First-principles data

Calculations on Ca3BeF8 (Cmmm) with DFT (PBE) yield a unit cell volume (Z = 2) of 308.9 Å³.

With DFT (PBEsol), we obtain for Mn6RuPtC2 (P4/mmm) (remark: doubtful) a unit cell volume (Z = 1) of 108.7 Å³.

With r2SCAN meta-GGA, we obtain for Sr3Pd4Zn2 (C2/m) a unit cell volume (Z = 2) of 409.9 Å³.

Calculations on Ag4Te (I4/m) with r2SCAN meta-GGA yield a unit cell volume (Z = 2) of 198.2 Å³.

Calculations on Ba2Zn2Se3S (P1) with r2SCAN meta-GGA yield a unit cell volume (16 atoms) of 553.4 Å³ and a volume per atom of 34.59 Å³.

With PET-OMat-S (machine-learned potential), we obtain for CuAuSn (R-3m) a unit cell volume (hexagonal axes, 18 atoms) of 353.6 Å³ and a volume per atom of 19.64 Å³.

Calculations on CsKBiF6 (P3m1) with DFT-LDA (remark: doubtful: it relaxed to a cell whose proportions differ from the given one's by over 8%) yield a unit cell volume of 148.1 Å³ and a number of formula units Z of 1.

With r2SCAN meta-GGA, we obtain for HgS (Pmmn) a unit cell volume of 341.9 Å³ and a number of atoms in the cell of 12.

Calculations on Y5Ru2Au (I4/mcm) with r2SCAN meta-GGA yield a unit cell volume (32 atoms) of 776.0 Å³ and a volume per atom of 24.25 Å³.

With DFT (PBE), we obtain for Cu2NiSn (Cmcm) a unit cell volume of 223.6 Å³, a number of atoms in the cell of 16 and a volume per atom of 13.98 Å³.

Calculations on BaSm2WON4 (I4/mcm) with r2SCAN meta-GGA yield a unit cell volume (36 atoms) of 554.0 Å³ and a volume per atom of 15.39 Å³.

Calculations on Sc2S (P4/nmm) with DFT (PBEsol) yield a unit cell volume (Z = 2) of 120.1 Å³ and a volume per atom of 20.01 Å³.